First-principles data

Task: estimate the optB86b-vdW result for Nb3Mo3AlSn in R3, No. 146.
Answer: unit cell volume (hexagonal axes) 405.6 Å³ and number of atoms in the cell 24

Q: What does r2SCAN+SOC give for Zr5MoSi4 in P4/m?
A: The unit cell volume is 179.1 Å³, the number of formula units Z is 1 and the volume per atom is 17.91 Å³.

Task: estimate the r2SCAN meta-GGA result for Y3Cu2Ga9 in Immm, No. 71.
Answer: unit cell volume 498.1 Å³ and number of atoms in the cell 28

Q: What does DFT (PBEsol) give for La12In3Al in P4/mmm, No. 123?
A: The unit cell volume is 484.1 Å³ and the number of formula units Z is 1.